Simulation summary

When Ac3O4I (P4/mmm) (at 300 K) is calculated with DFT-r2SCAN, the median mean free path of heat carriers is 14 nm, the median group velocity of heat-carrying phonons is 1.8 km s⁻¹ and the median phonon scattering time for heat-carrying modes is 8.2 ps.